Task: estimate the r2SCAN result for Ba7Hf(BO3)6 (space group R-3, #148).
Answer: cell volume (hexagonal axes) 1447 Å³ and number of atoms in the cell 96

Q: What does GFN1-xTB (tight binding) give for GeSi2N4 (space group Pm)?
A: The cell volume (14 atoms) is 165.1 Å³.